DFT results

- CrFeRh4Ga2 [P4/mmm]: DFT-r2SCAN mean Bader basin volume (Cr) 9.8 Å³, mean Bader basin volume (Fe) 10.0 Å³, mean Bader basin volume (Rh) 16.5 Å³, mean Bader basin volume (Ga) 11.2 Å³
- Ra2GdNpO6 [Fm-3m]: DFT-r2SCAN net magnetic moment 0.0 μB per atom
- SrTaF₇ [P2₁/m, No. 11], electrons: r²SCAN + spin-orbit coupling (remark: The electrons are so heavy that they may hop rather than move in bands, which the calculation assumes) Seebeck coefficient at 900 K (doping 1e+18 per cm³) -861 μV/K, Seebeck coefficient at 900 K (doping 1e+19 per cm³) -663 μV/K, Seebeck coefficient at 900 K (doping 1e+20 per cm³) -464 μV/K, Seebeck coefficient at 900 K (doping 1e+21 per cm³) -264 μV/K
- ZrNiAs₂ [P4/nmm, No. 129]: DFT-r2SCAN (remark: metallic, and in good metals electrons carry most of the heat) bulk over shear modulus 2.14, longitudinal sound speed 5.42 km/s, transverse sound speed 2.90 km/s, mean sound speed 3.24 km/s, Debye temperature 381 K, minimum lattice thermal conductivity 0.97 W/(m K)
- Cd2NiPaO6 [C2/m]: r²SCAN+U formation energy -2.1 eV per atom
- Zr₂VTiSi₄ [Pm, No. 6]: DFT-PBEsol bulk modulus 157 GPa
- CaFe₃O₅ [Cmcm, No. 63]: DFT-HSE06 electronic permittivity 5.37, refractive index 2.32, birefringence 0.043, reflectance below the gap 0.158, electronic polarisability 13.7 Å³ per formula unit
- Sn₃WO₆ [C2/c, No. 15]: r²SCAN+rVV10 shifted to the HSE06 gap calculated onset above band gap 0.08 eV, onset of direct absorption at 10 per μm 3.11 eV, direct absorption at 589 nm 0.00 per μm, efficiency of an ideal solar cell 0.5 μm thick by direct absorption 7.9 %